[r²SCAN] B2 Co3 Sc1 (P6/mmm, No. 191): −ε_1/ε_2 at 633 nm = 0.11, R at 633 nm = 56 %, light transmittance τ_v of a layer of thickness 10 nm under daylight illumination = 27 %, principal plasma energy ratio ħω_p,mid/ħω_p,max = 0.49, CIELAB a* − b* = -4